According to DFT-r2SCAN, a (110)-oriented B1 Ge2 V5 surface (I4/mcm, No. 140) (remark: on the VGe side of (110), with the saddle 0.87 eV below the gas) has a barrier to splitting gaseous NH3 in r2SCAN of 0.00 eV.